DFT results

| compound | space group | theory | remark | maximum zone-center phonon frequency (no LO-TO splitting) [cm^-1] |
|---|---|---|---|---|
| orthorhombic Mo9 Se11 | Cmcm, No. 63 | r2SCAN | has imaginary modes; without LO-TO splitting | 305 |